DFT results

At the r2SCAN with HSE06 band edges level, the Al_Ti defect in O₉Pb₃Ti₂Zr [Pmm2] (at the chemical potential limit most favorable to the defect) (remark: further charges may be stable) shows a defect formation energy at the valence band maximum (q = +1) of 1.62 eV, a defect formation energy at the valence band maximum (q = 0) of 1.56 eV and a defect formation energy at the valence band maximum (q = -1) of 1.71 eV.